Computed values

## Ba2CrSbO6 in Fm-3m
DFT-PBEsol results
formation energy: -2.28 eV atom⁻¹

## CuNbF<sub>8</sub> in P2<sub>1</sub>
r2SCAN+rVV10 results
incompressibility: 29 GPa

## RbCuThS<sub>3</sub> in Cmcm
r2SCAN+rVV10 results
highest phonon frequency ω<sub>max</sub>: 347 cm⁻¹
mean phonon frequency: 165 cm⁻¹
first-moment Debye temperature: 316 K
largest frequency gap in the phonon band structure: 46 cm⁻¹
ZPE: 30.7 meV atom⁻¹
constant-volume specific heat capacity at 298 K: 0.294 kJ/(kg K)

## MgNiIr in Imma
DFT-r2SCAN results
imaginary part of the dielectric constant due to interband transitions at 0.5 eV: 98
imaginary part of the dielectric constant due to interband transitions at 0.75 eV: 73
imaginary part of the dielectric constant due to interband transitions at 1 eV: 49
imaginary part of the dielectric constant due to interband transitions at 1.25 eV: 44
imaginary part of the dielectric constant due to interband transitions at 1.5 eV: 39
imaginary part of the dielectric constant due to interband transitions at 2 eV: 25

## H<sub>2</sub>HgNCl in Pmma, +1% uniaxial strain along [010], other dimensions held
G0W0+BSE results
E<sub>b</sub> (lowest direct exciton): 0.578 eV
index of refraction at 589 nm (excitons included): 1.921

## ordered Hf<sub>0.5</sub>Zr<sub>0.5</sub>S<sub>0.25</sub>Se<sub>1.75</sub> in P3m1
rev-vdW-DF2 results
ρ<sub>calc</sub>: 6.309 g/cm^3
mean distance to the closest neighbouring atom: 2.659 Å
lattice parameter along the a axis: 3.736 Å
unit-cell edge length c: 24.48 Å
average Zr-site bond length (6 nearest neighbors): 2.683 Å

## RbTl<sub>2</sub>NbO<sub>4</sub> in Imm2
DFT-r2SCAN results
V/N: 22.9 A^3/atom

## clinopyroxene CaMgGe<sub>2</sub>O<sub>6</sub>
DFT-r2SCAN results
ε<sub>s</sub>: 9.2